{"compound": "Li2(HF)2(HF2)2·H2O", "space_group": "C2", "system": "orbitals: F H Li O", "method": "r2SCAN+rVV10", "O p-projected share of the highest occupied states of the isolated monolayer [%]": 83, "F s contribution to the monolayer conduction band minimum [%]": 12, "monolayer CBM F(p) fraction [%]": 2, "H s contribution to the monolayer conduction band minimum [%]": 18, "Li s contribution to the monolayer conduction band minimum [%]": 54, "O s contribution to the monolayer conduction band minimum [%]": 6}